Simulation summary

According to BSE on r²SCAN, (HF)₃(NF₃) (R3, rhombohedral) has a X-ray linear dichroism (XLD) at the nitrogen K edge of 15.602 Mb and a Bethe-Salpeter exciton binding energy E_b of the first N 1s absorption peak of 9.9 eV.